DFT results

Q: What does r2SCAN give for CaLaGa₄ (Immm, #71)?
A: The abs. cross section per particle volume (small sphere in water, 400–700 nm) is 16 μm²/μm³ and the abs. cross section per particle volume (small sphere in water, 700–1350 nm) is 5.3 μm²/μm³.

Task: estimate the r2SCAN result for SrMn₂Pt₃ (P6/mmm, #191).
Answer: abs. cross section per particle volume (small sphere in water, 400–700 nm) 17 μm²/μm³ and abs. cross section per particle volume (small sphere in water, 700–1350 nm) 6.0 μm²/μm³

Task: estimate the r2SCAN result for MgGa₆ (P4/nbm, #125).
Answer: abs. cross section per particle volume (small sphere in water, 400–700 nm) 5.4 μm²/μm³ and abs. cross section per particle volume (small sphere in water, 700–1350 nm) 2.1 μm²/μm³

Task: estimate the r2SCAN result for YCuGa5 (P4/mmm).
Answer: abs. cross section per particle volume (small sphere in water, 400–700 nm) 11 μm²/μm³ and abs. cross section per particle volume (small sphere in water, 700–1350 nm) 3.4 μm²/μm³

Q: What does r2SCAN give for Li₃Pt₂P (I4₁/amd, #141)?
A: The abs. cross section per particle volume (small sphere in water, 400–700 nm) is 13 μm²/μm³ and the abs. cross section per particle volume (small sphere in water, 700–1350 nm) is 7.3 μm²/μm³.

Task: estimate the r2SCAN+rVV10 result for Ba₂Au₂Bi (Immm, #71).
Answer: abs. cross section per particle volume (small sphere in water, 400–700 nm) 20 μm²/μm³ and abs. cross section per particle volume (small sphere in water, 700–1350 nm) 5.9 μm²/μm³

Task: estimate the r2SCAN result for Sc₆Ru₅Au (Immm, #71).
Answer: abs. cross section per particle volume (small sphere in water, 400–700 nm) 16 μm²/μm³ and abs. cross section per particle volume (small sphere in water, 700–1350 nm) 7.6 μm²/μm³

Task: estimate the r2SCAN result for Y₆As₃PSe₂ (C2/m, #12).
Answer: abs. cross section per particle volume (small sphere in water, 400–700 nm) 8.5 μm²/μm³ and abs. cross section per particle volume (small sphere in water, 700–1350 nm) 18 μm²/μm³

Q: What does r2SCAN give for Zr2NiIr3Si4 (P-4m2)?
A: The abs. cross section per particle volume (small sphere in water, 400–700 nm) is 15 μm²/μm³ and the abs. cross section per particle volume (small sphere in water, 700–1350 nm) is 5.5 μm²/μm³.

Q: What does r2SCAN give for Au14ZnIn (P4/mmm)?
A: The abs. cross section per particle volume (small sphere in water, 400–700 nm) is 29 μm²/μm³ and the abs. cross section per particle volume (small sphere in water, 700–1350 nm) is 1.1 μm²/μm³.

Q: What does r2SCAN give for SrAgIn (Pnma, #62)?
A: The abs. cross section per particle volume (small sphere in water, 400–700 nm) is 20 μm²/μm³ and the abs. cross section per particle volume (small sphere in water, 700–1350 nm) is 5.0 μm²/μm³.

Task: estimate the r2SCAN result for La₄Pd₁₂Ge (Im3̄m, #229).
Answer: abs. cross section per particle volume (small sphere in water, 400–700 nm) 11 μm²/μm³ and abs. cross section per particle volume (small sphere in water, 700–1350 nm) 6.1 μm²/μm³

Q: What does r2SCAN give for Fe₂MnGa (Immm, #71)?
A: The abs. cross section per particle volume (small sphere in water, 400–700 nm) is 19 μm²/μm³ and the abs. cross section per particle volume (small sphere in water, 700–1350 nm) is 6.1 μm²/μm³.

Task: estimate the r2SCAN+rVV10 result for AgCuGe2Te4 (Fmm2).
Answer: abs. cross section per particle volume (small sphere in water, 400–700 nm) 10 μm²/μm³ and abs. cross section per particle volume (small sphere in water, 700–1350 nm) 6.0 μm²/μm³

Q: What does r2SCAN give for SrIrZn₃ (C2/m, #12)?
A: The abs. cross section per particle volume (small sphere in water, 400–700 nm) is 21 μm²/μm³ and the abs. cross section per particle volume (small sphere in water, 700–1350 nm) is 6.4 μm²/μm³.

Task: estimate the r2SCAN result for La₃Rh₂Pt₂Ge₄ (Immm, #71).
Answer: abs. cross section per particle volume (small sphere in water, 400–700 nm) 16 μm²/μm³ and abs. cross section per particle volume (small sphere in water, 700–1350 nm) 6.7 μm²/μm³

Task: estimate the r2SCAN result for Mg₂NbRh₄In (P4/mmm, #123).
Answer: abs. cross section per particle volume (small sphere in water, 400–700 nm) 11 μm²/μm³ and abs. cross section per particle volume (small sphere in water, 700–1350 nm) 4.6 μm²/μm³

Q: What does r2SCAN give for SrPd₃O₄ (Pm3̄n, #223)?
A: The abs. cross section per particle volume (small sphere in water, 400–700 nm) is 20 μm²/μm³ and the abs. cross section per particle volume (small sphere in water, 700–1350 nm) is 5.4 μm²/μm³.

Q: What does r2SCAN give for EuMgPd (Pnma, #62)?
A: The abs. cross section per particle volume (small sphere in water, 400–700 nm) is 26 μm²/μm³ and the abs. cross section per particle volume (small sphere in water, 700–1350 nm) is 5.5 μm²/μm³.

Q: What does r2SCAN give for CaLaPd2P2 (P63/mmc)?
A: The abs. cross section per particle volume (small sphere in water, 400–700 nm) is 17 μm²/μm³ and the abs. cross section per particle volume (small sphere in water, 700–1350 nm) is 9.0 μm²/μm³.

Task: estimate the r2SCAN result for Nd₂Al₃Ge₄ (Cmce, #64).
Answer: abs. cross section per particle volume (small sphere in water, 400–700 nm) 9.4 μm²/μm³ and abs. cross section per particle volume (small sphere in water, 700–1350 nm) 3.1 μm²/μm³

Task: estimate the r2SCAN result for Sc₃Co₂Ge₃ (Cmcm, #63).
Answer: abs. cross section per particle volume (small sphere in water, 400–700 nm) 14 μm²/μm³ and abs. cross section per particle volume (small sphere in water, 700–1350 nm) 4.7 μm²/μm³

Q: What does r2SCAN give for MgRh₂As (P4/mmm, #123)?
A: The abs. cross section per particle volume (small sphere in water, 400–700 nm) is 14 μm²/μm³ and the abs. cross section per particle volume (small sphere in water, 700–1350 nm) is 5.8 μm²/μm³.

Task: estimate the r2SCAN result for Y2Au15In2 (R-3m).
Answer: abs. cross section per particle volume (small sphere in water, 400–700 nm) 23 μm²/μm³ and abs. cross section per particle volume (small sphere in water, 700–1350 nm) 3.3 μm²/μm³